First-principles data

| Compound | Symmetry | Theory | Cell volume per atom [A^3/atom] |
|---|---|---|---|
| TaVSe4 | P2/m, #10 | rev-vdW-DF2 | 21.1 |